First-principles data

With DFT-r2SCAN, we obtain for intermetallic Au₄Zn₅ (I4/mmm) a DOS at the Fermi level of 0.23 per eV per atom.

With DFT-r2SCAN, we obtain for the scandium nickel germanide Sc₂NiGe₂ (C2/m) a DOS at the Fermi level of 0.49 per eV per atom.

With DFT-r2SCAN, we obtain for C15 CaAl2 (Fd-3m) a DOS at the Fermi level of 0.41 per eV per atom.

With DFT-r2SCAN, we obtain for intermetallic Co₄PdPt₅ (P4/mmm) a DOS at the Fermi level of 0.73 per eV per atom.

With DFT-r2SCAN, we obtain for Ti4SiC2Sb (P-6m2) a DOS at the Fermi level of 0.47 per eV per atom.

With DFT-r2SCAN, we obtain for intermetallic Ta₆MoPt (I4/mmm) a DOS at the Fermi level of 0.56 per eV per atom.

With DFT-r2SCAN, we obtain for intermetallic Ti₃Pd₄Sn (Pmma) a DOS at the Fermi level of 0.82 per eV per atom.

With DFT-r2SCAN, we obtain for Y₆Se₅S (C2/m) a DOS at the Fermi level of 0.30 per eV per atom.

Calculations on intermetallic Mg₄AuGa₃ (P4/mmm) with DFT-r2SCAN yield a DOS at the Fermi level of 0.29 per eV per atom.

Calculations on Y₄CTe₂S (P2/m) with DFT-r2SCAN yield a DOS at the Fermi level of 0.33 per eV per atom.

Calculations on the zinc indium antimonide ZnInSb (Pnma) with r2SCAN+rVV10 yield a DOS at the Fermi level of 0.081 per eV per atom.

Calculations on the nickel silicide Ni₂Si₃ (P6₃/mmc) with DFT-r2SCAN yield a DOS at the Fermi level of 0.27 per eV per atom.